Calculated properties

| Crystal | Space group | System | Method | Remark | Result |
|---|---|---|---|---|---|
| Na<sub>3</sub>Ir<sub>4</sub>Ge<sub>4</sub> | I-43m, No. 217 | - | PBEsol | - | resistivity ρ at 300 K 93 uOhm cm |
| Hg<sub>2</sub>Cd | I4/mmm, No. 139 | - | r²SCAN+rVV10 | - | mass density 12.45 g/cm3; energy above the convex hull of competing phases 0 meV atom⁻¹; E<sub>coh</sub> 0.95 eV/atom; density of states at the Fermi energy 0.27 per eV per atom |
| Ni<sub>3</sub>OsO<sub>6</sub> | R3, No. 146 | - | r²SCAN | - | highest magnetic moment on any atom 1.51 μ_B; volume magnetization μ<sub>0M</sub> 0.00 T; magnitude of the spin polarisation of the Fermi-level density of states 100 % |
| ordered In<sub>0.75</sub>Ga<sub>0.25</sub>Se<sub>0.75</sub>S<sub>0.25</sub> | P3m1, No. 156 | +2.25% biaxial strain in the (0001) plane | PBE+D3(BJ) | - | E<sub>strain</sub> 6.861 meV atom⁻¹; avg. in-plane stress (+ = tension) 1.735 GPa |
| Ru<sub>2</sub>Ge<sub>3</sub> | I4/mmm, No. 139 | - | PBEsol | without LO-TO splitting | top zone-centre optical mode 238 cm^-1 |
| K2OsO2(OH)4 | I4/mmm | - | r²SCAN+rVV10 | - | formation energy -1.1 eV/atom |
| Nb2B2C | R-3m | - | r²SCAN+rVV10 | - | magnetic moment 0.0 Bohr magnetons per atom |
| NaBP<sub>2</sub>O<sub>7</sub> | Pcca, No. 54 | - | r²SCAN+rVV10 | - | B 30 GPa; rigidity modulus 25 GPa; modulus of elasticity 59 GPa |